DFT results

tin tungstate in I41md
functional: PBE
unit cell volume: 331.0 Å³
number of formula units Z: 4
volume per atom: 13.79 Å³

D022 niobium trialuminide in I4/mmm
functional: PBE
unit cell volume: 128.5 Å³
number of formula units Z: 2

boron antimonide in I4/mmm
functional: PET-OMat-S (machine-learned potential)
unit cell volume: 62.43 Å³
number of atoms in the cell: 4

In5CuBa in P4/mmm
functional: WC
unit cell volume: 180.7 Å³
number of formula units Z: 1
volume per atom: 25.81 Å³